Simulation summary

RbK7ZnSn [Ama2] / r2SCAN / volumetric mass density: 1.50 g/cm³ / cohesive energy (E_coh): 1.20 eV atom⁻¹